Formula & Symmetry & Functional & Result \\
\hline
Ca₂Ag₅Al₄ & Fmmm & r2SCAN & hull distance 89 meV per atom; atomisation energy per atom 3.19 eV atom⁻¹; density of states at the Fermi energy 0.39 per eV per atom; bare Sommerfeld coefficient 10.2 mJ/(mol K²); crystal density 5.29 g/cm^3 \\
Ba₂PtZn₂ & C2/m & r2SCAN & hull distance 32 meV per atom; atomisation energy per atom 3.05 eV atom⁻¹; density of states at the Fermi energy 0.56 per eV per atom; bare Sommerfeld coefficient 6.55 mJ/(mol K²); crystal density 6.68 g/cm^3; formation energy per atom including spin-orbit coupling -0.496 eV atom⁻¹ \\
ZrCoRhIn & F4̄3m & r2SCAN & hull distance 0.0 meV per atom; atomisation energy per atom 5.14 eV atom⁻¹; density of states at the Fermi energy 0.31 per eV per atom; bare Sommerfeld coefficient 2.96 mJ/(mol K²); crystal density 9.33 g/cm^3 \\
SnN₂Te₂ & C2/m & r²SCAN+rVV10 & hull distance 60 meV per atom; atomisation energy per atom 3.69 eV atom⁻¹; density of states at the Fermi energy 0.24 per eV per atom; bare Sommerfeld coefficient 2.80 mJ/(mol K²); crystal density 4.44 g/cm^3; formation energy per atom including spin-orbit coupling -0.079 eV atom⁻¹ \\
BaTe₃ & Pmm2 & r²SCAN+rVV10 & hull distance 66 meV per atom; atomisation energy per atom 3.45 eV atom⁻¹; density of states at the Fermi energy 0.18 per eV per atom; bare Sommerfeld coefficient 1.68 mJ/(mol K²); crystal density 5.80 g/cm^3; formation energy per atom including spin-orbit coupling -1.015 eV atom⁻¹ \\
Nb₆PtAl & Pm3̄ & r2SCAN & hull distance 16 meV per atom; atomisation energy per atom 6.34 eV atom⁻¹; density of states at the Fermi energy 1.33 per eV per atom; bare Sommerfeld coefficient 25.04 mJ/(mol K²); crystal density 9.34 g/cm^3; formation energy per atom including spin-orbit coupling -0.366 eV atom⁻¹ \\
Y3Au4Sn4 & Immm & r2SCAN & hull distance 107 meV per atom; atomisation energy per atom 4.26 eV atom⁻¹; density of states at the Fermi energy 0.19 per eV per atom; bare Sommerfeld coefficient 5.0 mJ/(mol K²); crystal density 10.01 g/cm^3; formation energy per atom including spin-orbit coupling -0.714 eV atom⁻¹ \\
Sc₃Mg₃In₂ & Pmmm & r2SCAN & hull distance 26 meV per atom; atomisation energy per atom 3.06 eV atom⁻¹; density of states at the Fermi energy 0.63 per eV per atom; bare Sommerfeld coefficient 11.84 mJ/(mol K²); crystal density 4.08 g/cm^3 \\
GaZr6N4 & Cmcm & r2SCAN & hull distance 46 meV per atom; atomisation energy per atom 6.66 eV atom⁻¹; density of states at the Fermi energy 0.43 per eV per atom; bare Sommerfeld coefficient 11.2 mJ/(mol K²); crystal density 7.10 g/cm^3 \\
In₂BiP & I4̄2d & r²SCAN+rVV10 & hull distance 37 meV per atom; atomisation energy per atom 3.01 eV atom⁻¹; density of states at the Fermi energy 0.002 per eV per atom; bare Sommerfeld coefficient 0.020 mJ/(mol K²); crystal density 6.29 g/cm^3; formation energy per atom including spin-orbit coupling -0.148 eV atom⁻¹ \\
Y2SbBr2 & P-3m1 & r²SCAN+rVV10 & hull distance 8 meV per atom; atomisation energy per atom 4.61 eV atom⁻¹; density of states at the Fermi energy 0.30 per eV per atom; bare Sommerfeld coefficient 3.50 mJ/(mol K²); crystal density 5.01 g/cm^3; formation energy per atom including spin-orbit coupling -1.717 eV atom⁻¹ \\
V₂MoGe₆ & C222 & r2SCAN & hull distance 88 meV per atom; atomisation energy per atom 4.36 eV atom⁻¹; density of states at the Fermi energy 0.28 per eV per atom; bare Sommerfeld coefficient 6.03 mJ/(mol K²); crystal density 7.94 g/cm^3 \\
MnPa₆Br₁₅ & Im3̄m & r²SCAN+U+rVV10 & hull distance 143 meV per atom; density of states at the Fermi energy 0.34 per eV per atom; bare Sommerfeld coefficient 17.6 mJ/(mol K²); crystal density 6.17 g/cm^3; formation energy per atom including spin-orbit coupling -1.343 eV atom⁻¹ \\
ZrFe₄Rh & F4̄3m & r2SCAN & hull distance 95 meV per atom; atomisation energy per atom 5.16 eV atom⁻¹; density of states at the Fermi energy 0.74 per eV per atom; bare Sommerfeld coefficient 10.50 mJ/(mol K²); crystal density 8.41 g/cm^3 \\
MgFeAs & P4/nmm & r2SCAN & hull distance 54 meV per atom; atomisation energy per atom 3.50 eV atom⁻¹; density of states at the Fermi energy 0.03 per eV per atom; bare Sommerfeld coefficient 0.24 mJ/(mol K²); crystal density 5.30 g/cm^3 \\
Pd₆Ga₂B & Fm3̄m & r2SCAN & hull distance 75 meV per atom; atomisation energy per atom 4.50 eV atom⁻¹; density of states at the Fermi energy 0.40 per eV per atom; bare Sommerfeld coefficient 8.37 mJ/(mol K²); crystal density 10.27 g/cm^3 \\
CaCoRu₂B₂ & Cmmm & r2SCAN & hull distance 60 meV per atom; atomisation energy per atom 5.59 eV atom⁻¹; density of states at the Fermi energy 0.49 per eV per atom; bare Sommerfeld coefficient 6.90 mJ/(mol K²); crystal density 7.10 g/cm^3 \\
Tc₂O₃Br₄ & C2/m & r²SCAN+rVV10 & hull distance 18 meV per atom; atomisation energy per atom 4.08 eV atom⁻¹; density of states at the Fermi energy 0.11 per eV per atom; bare Sommerfeld coefficient 2.34 mJ/(mol K²); crystal density 4.69 g/cm^3 \\
BaAg2CrSe4 & I222 & r²SCAN+rVV10 & hull distance 103 meV per atom; atomisation energy per atom 3.71 eV atom⁻¹; density of states at the Fermi energy 0.15 per eV per atom; bare Sommerfeld coefficient 2.88 mJ/(mol K²); crystal density 5.80 g/cm^3 \\
MnPdPtCu & F-43m & r2SCAN & hull distance 33 meV per atom; atomisation energy per atom 4.64 eV atom⁻¹; density of states at the Fermi energy 0.22 per eV per atom; bare Sommerfeld coefficient 2.04 mJ/(mol K²); crystal density 12.4 g/cm^3; formation energy per atom including spin-orbit coupling -0.395 eV atom⁻¹ \\
La2Ag4Ga3Sn & P-4m2 & r2SCAN & hull distance 85 meV per atom; atomisation energy per atom 3.53 eV atom⁻¹; density of states at the Fermi energy 0.51 per eV per atom; bare Sommerfeld coefficient 12.0 mJ/(mol K²); crystal density 7.84 g/cm^3; formation energy per atom including spin-orbit coupling -0.422 eV atom⁻¹ \\
Na₃Mn₂O₆ & C2 & r²SCAN+U & hull distance 90 meV per atom; density of states at the Fermi energy 0.31 per eV per atom; bare Sommerfeld coefficient 8.1 mJ/(mol K²); crystal density 3.71 g/cm^3 \\
Mn2CoSi & Pmmm & r2SCAN & hull distance 114 meV per atom; atomisation energy per atom 4.24 eV atom⁻¹; density of states at the Fermi energy 0.40 per eV per atom; bare Sommerfeld coefficient 3.72 mJ/(mol K²); crystal density 6.91 g/cm^3 \\
Sr₂RhZn₃Ge₄ & P4̄m2 & r2SCAN & hull distance 82 meV per atom; atomisation energy per atom 3.34 eV atom⁻¹; density of states at the Fermi energy 0.46 per eV per atom; bare Sommerfeld coefficient 10.7 mJ/(mol K²); crystal density 6.39 g/cm^3 \\